Calculations on Ga3AuSc2 (space group Pmm2) with r²SCAN yield a formation energy of -0.70 eV per atom.
With r²SCAN + SOC, we obtain for p-type carriers in 6H-zinc sulphide a highest power factor over relaxation time (600 K) of 25 ×10¹⁰ W/(m K² s) and a highest power factor over relaxation time (900 K) of 46 ×10¹⁰ W/(m K² s).
Calculations on YCuO3 (space group R-3c) (+1.6% biaxial strain in the (0001) plane, other dimensions held) with HSE12s yield a density of states within about 0.2 eV of the Fermi level of 0.173 states/eV per atom, an energy relative to the unstrained cell of 7.962 meV/atom and a mean in-plane stress, positive in tension of 7.303 GPa.
Calculations on HfLa4N5 (space group C2/m) with r²SCAN yield a shear modulus of 78 GPa and a Young's modulus of 194 GPa.